Computed values

Compound  Space group  Method  Remark  Energy above hull [meV/atom]  Density [g/cm³]  Net moment without 4f moments [μB per formula unit]  Formation energy with spin-orbit coupling [eV/atom]
Ba2ErNpS6  P21/c  r²SCAN+rVV10  4f levels left out  49  5.40  0.00  -2.154